Simulation summary

Formula & Symmetry & System & Functional & Strain normal to the (0001) plane [%] \\
\hline
ZnGeN2 & R-3m & -0.5% biaxial strain in the (0001) plane & DFT (PBEsol) & 0.225 \\
ordered Sn0.25Si0.75 & No. 156 & under biaxial strain of -0.8% in the (0001) plane & DFT (r2SCAN) & 0.256 \\
ordered Ge0.5Si0.5C & No. 160 & under biaxial strain of +0.8% in the (0001) plane & DFT (PBEsol) & -0.143 \\
ordered Mg0.5Zn0.5O & No. 156 & under biaxial strain of +1% in the (0001) plane & DFT (PBEsol) & -1.279 \\
beta-MoB2 & R-3m & +1% biaxial strain in the (0001) plane & DFT (PBEsol) & -0.489 \\
greenockite (cadmium sulfide) & - & under biaxial strain of +1.5% in the (0001) plane & DFT (PBEsol) & -1.441 \\
SnSb2Se2Te2 & R-3m & +1.6% biaxial strain in the (0001) plane & DFT (r2SCAN) & -1.964 \\
high quartz (silica) & - & under biaxial strain of +2% in the (0001) plane & DFT (PBE) & -2.422 \\
CaCN2 & R-3m & +1.5% biaxial strain in the (0001) plane & DFT (PBEsol) & -0.798 \\
BeCdSSe & P3m1 & -1.2% biaxial strain in the (0001) plane & DFT (PBEsol) & 0.644 \\
alpha-GeTe & R3m & +0.8% biaxial strain in the (0001) plane & DFT (r2SCAN) & -0.821 \\
3R-silver indium oxide & - & under biaxial strain of -0.5% in the (0001) plane & DFT (PBEsol) & 0.280 \\
TiPdGe & P-62m & -1% biaxial strain in the (0001) plane & DFT (PBEsol) & 1.355 \\
carbon & No. 166 & under biaxial strain of -2% in the (0001) plane & rev-vdW-DF2 & -0.525 \\
ordered ZnS0.5Se0.5 & No. 156 & under biaxial strain of -0.8% in the (0001) plane & DFT (PBEsol) & 0.505 \\
TiSiC2 & No. 160 & under biaxial strain of -1% in the (0001) plane & DFT (PBEsol) & 0.551 \\